Simulation summary

NaY2RuO6 [P21/c] by time-dependent r2SCAN => TDDFT principal electron energy-loss peak position 36.0 eV